Computed values

Formula; Space group; Functional; Result
cubic Ni4N; -; r2SCAN meta-GGA; "plasma energy 3.74 eV; vF,rms 2.51 ×10⁵ m/s; λ × ρ0 9.57 ×10⁻¹⁶ Ω m²; transport spin polarisation 2 %"
BaMg10Al2; Fmmm; r2SCAN meta-GGA; "plasma energy 4.38 eV; vF,rms 6.91 ×10⁵ m/s; λ × ρ0 19.1 ×10⁻¹⁶ Ω m²; minimum plasma energy ħω_p 3.59 eV; plasma frequency along the direction where it is highest 5.29 eV; product of bulk resistivity and mean free path (ρ0λ) along the optimal axis 14.6 ×10⁻¹⁶ Ω m²"
YMgPt2Ga2; P-3m1; r2SCAN meta-GGA; "plasma energy 6.01 eV; vF,rms 7.57 ×10⁵ m/s; λ × ρ0 10.7 ×10⁻¹⁶ Ω m²; minimum plasma energy ħω_p 5.45 eV; plasma frequency along the direction where it is highest 6.28 eV; product of bulk resistivity and mean free path (ρ0λ) along the optimal axis 10.4 ×10⁻¹⁶ Ω m²"
La5Si2Te; I4/mcm; r2SCAN meta-GGA; "plasma energy 2.06 eV; vF,rms 2.76 ×10⁵ m/s; λ × ρ0 33.8 ×10⁻¹⁶ Ω m²; minimum plasma energy ħω_p 2.02 eV; plasma frequency along the direction where it is highest 2.14 eV; product of bulk resistivity and mean free path (ρ0λ) along the optimal axis 30.9 ×10⁻¹⁶ Ω m²"